Calculated properties

## wurtzite beryllium oxide [P6_3mc]
MS-B86bl results
volume of the conventional unit cell: 28.17 Å³
number of atoms in the cell: 4
volume per atom: 7.043 Å³

## IrPt4 [I4/m]
r2SCAN results
volume of the conventional unit cell (Z = 2): 150.6 Å³

## TlPbCuAs2S5 [P-1]
r2SCAN results
volume of the conventional unit cell: 483.2 Å³
number of atoms in the cell: 20

## AgAl5 [Pmmm]
MS-B86bl results
volume of the conventional unit cell: 99.35 Å³
number of atoms in the cell: 6